First-principles data

DFT (r2SCAN) run on Li2AgRuCl8 (space group No. 10) finished: ΔE_hull = 29 meV per atom, cohesive energy (E_coh) = 3.00 eV per atom, D_calc = 3.19 g/cm^3